Ba4Hg3Tl [I4/mmm] / r2SCAN / C_abs/V of a small sphere in water (400–700 nm): 42 μm²/μm³ / C_abs/V of a small sphere in water (700–1350 nm): 6.3 μm²/μm³
Mg₃NiPt₂In₃ [P6̄2m] / r2SCAN / absorptive part of the interband relative permittivity at 3 eV: 10 / absorptive part of the interband relative permittivity at 5 eV: 5.5
TiAl(101) on LiF(001) (rock salt structure) / r2SCAN+rVV10 (remark: this method failed a lab check: a work of adhesion's change between two substrates) / work of separation: 0.33 J/m² / work of adhesion Wad (at most 2γ_metal): 0.33 J/m² / Young's contact angle: 147 deg
Cd2ZnO3 [Imm2] / HSE06+D3 / formation energy per atom: -1.16 eV per atom
BaSr₂CaNi [P4/mmm] / r2SCAN / shear modulus: 10.6 GPa / E-modulus: 26.8 GPa / Poisson ratio: 0.26 / calculated density: 3.21 g/cm³ / bulk modulus: 18.7 GPa / universal anisotropy factor AU: 0.17
Hf₂Si [I4/mcm], -1.2% isotropic strain within the (001) plane / HSE06 / average volume per atom: 18.4 Å3/atom
Li₂Tl₂NpS₄ [C2/m] / r2SCAN / average volume per atom: 23.4 Å3/atom
Cd₂Ga₂Sn₃ [P1̄], P1̄ ordered phase, 50% dissimilar pairs / r2SCAN / a-axis lattice constant: 4.145 Å / lattice constant b: 6.952 Å / cell length c: 7.074 Å / calculated density: 7.024 g/cm³ / mean nearest-neighbor separation: 2.921 Å
ScRuPtSn [I4̄m2], (100) face, d_slab = 8.6 Å / r2SCAN / work function: 3.98 eV
Sc2NiAg [Fm-3m] / r2SCAN / 3d-projected local density of states at the Fermi level per eV per scandium atom: 0.76 / 3d-projected local density of states at the Fermi level per eV per nickel atom: 0.51 / 4d-projected local density of states at the Fermi level per eV per silver atom: 0.079
Sr₂YTaO₆ [P2₁/c], evaluated at temperature T = 600 K / r2SCAN / third- to second-order force ratio F3/F2 in percent at classical thermal displacements: 21 / 4ph percentage of the scattering rate of heat-carrying modes: 18 / Wigner coherence term as a percentage of total κL: 36
LaRhO₃ [Pnma], Rh vacancy defect (Vac_Rh), at the defect's most favorable μ limit / r2SCAN with HSE06 band edges (remark: further charges may be stable) / defect formation energy at the valence band maximum (q = -2): 3.26 eV / defect formation energy at the valence band maximum (q = -3): 3.73 eV